First-principles data

We ran PBE on Hf3WO8 (space group P1) and found that its cell volume (12 atoms) is 138.2 Å³.
When NdYN2 (space group Pna21) is calculated with r2SCAN, the cell volume (Z = 4) is 297.3 Å³.
When Ca9Al4 (space group I4/m) is calculated with r2SCAN, the cell volume (26 atoms) is 820.0 Å³.
When MgYAu4 (space group F-43m) is calculated with PET-OMat-S (machine-learned potential), the cell volume is 487.6 Å³ and the number of formula units Z is 4.